Simulation summary

Crystal  Space group  Case  Functional  Remark  Result
Ag2MgSiSe3S  Cm, No. 8  holes in the valence band  r2SCAN with spin–orbit coupling  -  S at carrier concentration 1e+18 cm⁻³ and T = 300 K 575 uV/K; S at carrier concentration 1e+19 cm⁻³ and T = 300 K 379 uV/K; S at carrier concentration 1e+20 cm⁻³ and T = 300 K 200 uV/K; S at carrier concentration 1e+21 cm⁻³ and T = 300 K 69 uV/K
HfAu2Al  P63/mmc, No. 194  (10-10) surface, film 11.4 angstroms in thickness  HSE06  doubtful: it includes the strain energy of another functional's geometry  surface energy per unit area 1.87 J m-2
Bi7O5F11  C2, No. 5  -  r2SCAN  -  G 31.1 GPa; elastic modulus 80.6 GPa; Poisson ratio (ν) 0.29; D_calc 8.49 g cm⁻³; inverse volume compressibility 63.5 GPa; Ranganathan–Ostoja-Starzewski anisotropy index 0.45
CuAsBr  R-3m  -  r2SCAN+rVV10  -  mean Bader basin volume V_Bader of Cu 14.7 Å³; mean Bader basin volume V_Bader of As 23.4 Å³; mean Bader basin volume V_Bader of Br 30.4 Å³
Zr5CuBi3  P63/mcm, No. 193  -  r2SCAN  metallic, and in good metals electrons carry most of the heat  electronic part of the thermal conductivity at 300 K derived from the electrical resistivity via the W–F law 15 W/m-K; Pugh ratio (K/G) 1.78; longitudinal sound velocity 4.49 km s⁻¹; S-wave velocity VS 2.55 km s⁻¹; average sound velocity 2.83 km s⁻¹; θ_Debye 301 K; lower limit of lattice thermal conductivity 0.68 W/m-K
HfW2O8  P213  V on Hf's site  r2SCAN with HSE06 band edges  -  N_unpaired (q = +1) 0.00; N_unpaired (q = 0) 1; N_unpaired (q = -1) 2; N_unpaired (q = -2) 3
Sr8Rh2Pd  P-1  -  r2SCAN  -  mean Bader basin volume V_Bader of Sr 34.9 Å³; mean Bader basin volume V_Bader of Rh 52.7 Å³; mean Bader basin volume V_Bader of Pd 58.3 Å³
Li3AlF6  Pna21, No. 33  aluminum self-interstitial (Al_i)  HSE06  -  triple acceptor level (2-/3-) above Ev 10.21 eV; triple acceptor level (2-/3-) below Ec 0.49 eV
a-Ge21Te79  -  -  r2SCAN+rVV10  a learned potential made the glass  material density 5.487 g cm⁻³; Young's modulus E 20.023 GPa; ⟨CN⟩ 2.560; mean bond distance 2.719 Å; ΔE_form 0.083 eV atom⁻¹
GdNi4B  P6/mmm, No. 191  -  r2SCAN  -  G 82 GPa; elastic modulus 212 GPa
type-II clathrate Ge  -  -  HSE06  -  undoped thermopower S at 900 K with relaxation time inversely proportional to the DOS -804 uV/K
PdTeBrCl  P-1  -  r2SCAN+rVV10  -  Bader partial charge averaged over Pd sites 0.08 e; Bader partial charge averaged over Te sites 0.75 e; Bader partial charge averaged over Br sites -0.35 e; Bader partial charge averaged over Cl sites -0.48 e
HfTiAg  P4/nmm, No. 129  -  MACE-MPA-0 (machine-learned potential)  -  ΔHf -0.06 eV atom⁻¹
a-Si0.66B0.25Zr0.09O1.434N0.294  -  -  r2SCAN+rVV10  a learned potential made the glass  material density 2.532 g cm⁻³; Young's modulus E 74.949 GPa; ⟨CN_cation⟩ 3.846; mean bond distance 1.648 Å; ΔE_form -2.549 eV atom⁻¹
BiMnCr2O8  Cmmm, No. 65  -  r2SCAN+U  -  G 101 GPa; elastic modulus 260 GPa; Poisson ratio (ν) 0.29; D_calc 6.52 g cm⁻³; inverse volume compressibility 208 GPa; Ranganathan–Ostoja-Starzewski anisotropy index 2.1
Mg2MnPd9  P4/mmm, No. 123  -  r2SCAN  -  Mn-3d N(EF) per eV per Mn atom 0.27; Pd-4d N(EF) per eV per Pd atom 0.99
C14H15ClCuN2O7  P-1  -  r2SCAN+rVV10  -  2p orbital population per N atom (occupied states) 3.6; nitrogen 2p band centre (filled states only, valence band top at zero) -5.21 eV; 1s orbital population per H atom (occupied states) 0.6; hydrogen 1s band centre (filled states only, valence band top at zero) -6.17 eV; 3d orbital population per Cu atom (occupied states) 9.3; copper 3d band centre (filled states only, valence band top at zero) -1.97 eV
CrVO4-type TiPO4  -  -  HSE06  -  calculated minimum vertical gap between the valence and conduction bands 3.42 eV
TlCaBiO4  Imma  -  r2SCAN shifted to the HSE06 gap  -  index of refraction for a-polarized light (589 nm) 2.31; index of refraction for b-polarized light (589 nm) 2.32; index of refraction along c at a wavelength of 589 nm 2.36
InSiP3  Pnma  at 600 K  r2SCAN  -  heat-carrier mean free path (median) 9.1 nm; median vg of heat-carrying phonons 3.0 km s⁻¹; median relaxation time of heat-carrying phonons 3.3 ps
La2Ga3Ge  Fmmm, No. 69  -  r2SCAN  -  La-5d N(EF) per eV per La atom 0.71; La-4f N(EF) per eV per La atom 0.063; Ga-4s N(EF) per eV per Ga atom 0.010; Ga-4p N(EF) per eV per Ga atom 0.14; Ge-4s N(EF) per eV per Ge atom 0.008; Ge-4p N(EF) per eV per Ge atom 0.098
LuFeNO  P4/mmm, No. 123  ↑↓↑↓ spin order  PBEsol  -  magnetic moment 0.00 μB/atom
Mg2Hg2SF6  Fd-3m, No. 227  -  r2SCAN  -  convex hull distance ΔE_hull 0.0 meV per atom; cohesion energy 3.76 eV atom⁻¹; D_calc 6.45 g cm⁻³; E_form (SOC) -2.619 eV atom⁻¹
KNaLi2S2  P4mm, No. 99  strontium dopant on a potassium site (SrK), 1 out of 4  r2SCAN  -  a 4.143 Å; c-axis length 7.164 Å; lattice volume change on a per-atom basis 3.405 %
ZrRuPtZn  F-43m, No. 216  -  r2SCAN  -  nearest-neighbour bond length d(Ru–Zn) 2.73 Å; nearest-neighbour bond length d(Zr–Pt) 2.73 Å; nearest-neighbour bond length d(Zr–Ru) 2.73 Å
Ag(AsF6)F  Pnma  -  HSE06  -  ion-clamped dielectric constant 2.46; refractive index n 1.57; linear birefringence 0.381; below-bandgap Fresnel reflectance 0.049; αe 10.3 Å³ per formula unit
Ca2Zn2In3  Cmcm, No. 63  -  r2SCAN  -  resistivity–mean free path product along the worst axis 31.9 ×10⁻¹⁶ Ω m²
LiCo2O4  C2/c, No. 15  -  r2SCAN+U  -  nearest-neighbour bond length d(Co–O) 1.86 Å; nearest-neighbour bond length d(Li–O) 1.90 Å
Zr2AuAl  I4/mmm, No. 139  -  r2SCAN  -  resistivity–mean free path product along the worst axis 14.7 ×10⁻¹⁶ Ω m²
DyPtSb  F-43m, No. 216  carbon dopant on an antimony site (CSb), at the chemical potential limit most favorable to the defect  r2SCAN with HSE06 band edges  -  E_form at the VBM (q = +1) 5.69 eV; E_form at the VBM (q = 0) 5.03 eV; E_form at the VBM (q = -1) 5.04 eV
Ca4Bi4O8IBr3  Cm, No. 8  ε_biax = -1.5% in the (010) plane  SCAN0  -  calculated minimum direct band gap 5.275 eV
BeCd4S2Se3  Imm2, No. 44  -  PBEsol  -  lowest zone-center optical phonon frequency (negative if imaginary) 31.04 cm⁻¹